When a (001)-oriented surface of Rh2Pt5 [C2/m] (18.2-Å-thick slab) is calculated with DFT-LDA (remark: doubtful: it includes the strain energy of another functional's geometry), the surface energy is 2.95 J/m^2.
We ran r2SCAN+rVV10 on a (001)-oriented surface of SrBiO2Cl [I4mm] and found that its surface energy is 0.44 J/m^2.
When a (111)-oriented surface of ScNi [Pm-3m] (treated as non-magnetic) is calculated with r2SCAN meta-GGA, the surface energy is 1.66 J/m^2.
We ran HSE06 hybrid DFT on a (10-10)-oriented surface of Mg3Y2Au4 [P-3m1] (8.2-Å-thick slab) (remark: doubtful: it includes the strain energy of another functional's geometry) and found that its surface energy is 1.03 J/m^2.
We ran r2SCAN meta-GGA on the (111) surface of Mn3GaN [Pm-3m] (ending in half a plane of N over Mn3Ga) and found that its surface energy is 1.47 J/m^2.
When a (116)-oriented surface of La2MoO6 [I-42m] is calculated with r2SCAN meta-GGA (remark: perhaps lowered by a distortion), the surface energy is 0.65 J/m^2.
We ran DFT (PBEsol) on a (100)-oriented surface of Bi2O2Se [C2/c] (8.3-Å-thick slab) and found that its surface energy is 0.23 J/m^2.
We ran r2SCAN meta-GGA on a (023)-oriented surface of K2TeS3 [P21/c] and found that its surface energy is 0.16 J/m^2.
We ran r2SCAN meta-GGA on a (211)-oriented surface of Fe3Si [Pm-3n] and found that its surface energy is 2.08 J/m^2.
When the (110) surface of TiMo3 [Fm-3m] (6.6 Å film) is calculated with DFT (PBEsol), the surface energy is 2.94 J/m^2.
We ran r2SCAN+rVV10 on a (02-21)-oriented surface of ScAs3S6 [R-3] (remark: perhaps lowered by a distortion) and found that its surface energy is 0.32 J/m^2.
When the (100) surface of CdFe2SnO6 [Pbcm] is calculated with r2SCAN+U, the surface energy is 1.13 J/m^2.
We ran r2SCAN meta-GGA on a (100)-oriented surface of Ba6PtCu [Amm2] and found that its surface energy is 0.31 J/m^2.
When a (30-1)-oriented surface of Be2Si2SbAs3 [C2] is calculated with r2SCAN meta-GGA, the surface energy is 0.98 J/m^2.
When a (001)-oriented surface of Ba3Cu2Ag4 [C2/m] (Ag termination above Ba) is calculated with r2SCAN meta-GGA, the surface energy is 0.53 J/m^2.
When a (11-23)-oriented surface of Gd3YO6 [R-3] is calculated with r2SCAN meta-GGA, the surface energy is 1.29 J/m^2.